DFT results

Task: estimate the r2SCAN result for GaPt₄Sr₂Ge₃ in P4̄m2 (remark: metallic, and in good metals electrons carry most of the heat).
Answer: Pugh's ratio B/G 4.54, speed of longitudinal sound waves 3.69 km/s, vt 1.52 km/s, mean sound velocity vm 1.72 km/s, θD 190 K and minimum lattice thermal conductivity κ_min 0.51 W m⁻¹ K⁻¹

Q: What does r2SCAN give for Dy₂Te₄SO₁₄ in P1̄?
A: The Pugh's ratio B/G is 1.92, the speed of longitudinal sound waves is 3.92 km/s, the vt is 2.18 km/s, the mean sound velocity vm is 2.42 km/s, the θD is 297 K and the minimum lattice thermal conductivity κ_min is 0.78 W m⁻¹ K⁻¹.

Q: What does r2SCAN+rVV10 give for Bi₂MnEr₆ in P6̄2m (remark: metallic, and in good metals electrons carry most of the heat)?
A: The Pugh's ratio B/G is 1.69, the speed of longitudinal sound waves is 3.30 km/s, the vt is 1.90 km/s, the mean sound velocity vm is 2.11 km/s, the θD is 209 K and the minimum lattice thermal conductivity κ_min is 0.44 W m⁻¹ K⁻¹.

Q: What does r2SCAN give for Sn₃In₂Rh₆B₂ in P6̄2m (remark: metallic, and in good metals electrons carry most of the heat)?
A: The Pugh's ratio B/G is 2.10, the speed of longitudinal sound waves is 5.20 km/s, the vt is 2.80 km/s, the mean sound velocity vm is 3.13 km/s, the θD is 368 K and the minimum lattice thermal conductivity κ_min is 0.94 W m⁻¹ K⁻¹.

Q: What does r2SCAN give for GaCa₂SbO₆ in P2₁/c?
A: The Pugh's ratio B/G is 1.93, the speed of longitudinal sound waves is 7.44 km/s, the vt is 4.12 km/s, the mean sound velocity vm is 4.59 km/s, the θD is 606 K and the minimum lattice thermal conductivity κ_min is 1.7 W m⁻¹ K⁻¹.

Q: What does r2SCAN give for NiZr₃Sc₃Te₂ in P6̄2m (remark: metallic, and in good metals electrons carry most of the heat)?
A: The Pugh's ratio B/G is 1.62, the speed of longitudinal sound waves is 5.39 km/s, the vt is 3.14 km/s, the mean sound velocity vm is 3.48 km/s, the θD is 375 K and the minimum lattice thermal conductivity κ_min is 0.85 W m⁻¹ K⁻¹.

Task: estimate the r2SCAN result for SnGeF6 in C2/m.
Answer: Pugh's ratio B/G 2.26, speed of longitudinal sound waves 3.06 km/s, vt 1.61 km/s, mean sound velocity vm 1.80 km/s, θD 227 K and minimum lattice thermal conductivity κ_min 0.63 W m⁻¹ K⁻¹

Task: estimate the r2SCAN result for Pd₈GeAs₂ in C2/m (remark: metallic, and in good metals electrons carry most of the heat).
Answer: Pugh's ratio B/G 5.27, speed of longitudinal sound waves 4.32 km/s, vt 1.68 km/s, mean sound velocity vm 1.91 km/s, θD 229 K and minimum lattice thermal conductivity κ_min 0.69 W m⁻¹ K⁻¹